Simulation summary

Formula & Space group & Case & Functional & Result & experiment \\
\hline
cotunnite-type lead bromide & Pnma & - & r2SCAN+rVV10 & r.m.s. amplitude of vibration of lead parallel to the a axis at 298 K 0.172 Å; root mean square displacement (RMSD) of Pb along the crystallographic b axis at 298 K 0.160 Å; square root of the c-axis mean-square displacement (MSD) of Pb at 298 K 0.156 Å; r.m.s. amplitude of vibration of bromine parallel to the a axis at 298 K 0.147 Å; root mean square displacement (RMSD) of Br along the crystallographic b axis at 298 K 0.140 Å; square root of the c-axis mean-square displacement (MSD) of Br at 298 K 0.143 Å & - \\
Mg8RhZn2 & C2/m & - & r²SCAN & real part of the relative permittivity at 633 nm -16; ε$_2$ at 633 nm 23 & - \\
orthorhombic lithium manganese fluoride LiMnF$_5$ & Pmmn & - & r2SCAN+U & n-type DOS effective mass 5.1 m0; CB effective density of states at 300 K 2.9e+20 cm^-3; energy of the next same-spin conduction band above the lowest conduction band 0.00 eV; effective mass of holes 7.2 m0; effective hole mass for density of states calculations 9.1 m0; effective valence band density of states (300 K) 6.9e+20 cm^-3 & - \\
trigonal rubidium strontium vanadium bromide RbSrVBr$_6$ & P$\bar{3}$1c & - & r2SCAN+U+rVV10 & Curie transition temperature 0.77 K; mean-field ordering temperature 1.0 K; Curie–Weiss temperature 1.0 K; total magnon bandwidth W$_{mag}$ 0.49 meV; stiffness constant D in the magnon dispersion E = Dq² 2.3 meV Å²; micromagnetic exchange constant 0.01 pJ/m & - \\
body-centered cubic gold & - & - & HSE06 & average DOS within approximately ±0.4 eV of the Fermi level 0.236 states/eV per atom & - \\
SrTa2O6 & C2/m & +0.5% biaxial strain in the (100) plane & PBE0 & calculated VBM–CBM gap 6.5 eV & unstrained SrTa2O6 (phase not stated): band gap = 4.4 eV (powder) \\
monoclinic cesium lanthanum terbium selenide Cs$_3$La$_2$TbSe$_6$ & C2/m & - & r2SCAN+rVV10 & Se 4p electron count per atom (filled states) 4.9; VBM-referenced center of mass of the occupied Se 4p partial DOS -1.14 eV & - \\
rock-salt lead telluride & - & Pb-on-Te antisite defect & r2SCAN+rVV10 with HSE06 band edges & zero-phonon line (ZPL) for hole capture at q = +3 0.65 eV; reorganization energy for hole capture by the q = +3 defect 0.15 eV; mean energy of the phonons coupled to hole capture by a centre of charge +3 10 meV; lower bound on the HR factor for hole capture at charge +3 15.6; classical barrier for nonradiative hole capture in charge state +3 0.39 eV; free-to-bound emission peak (radiative hole capture, initial q = +3) 0.49 eV & - \\